At the GGA-PBE level, rock-salt SrSe (space group Fm-3m) shows a conventional cell volume (Z = 4) of 249.5 Å³.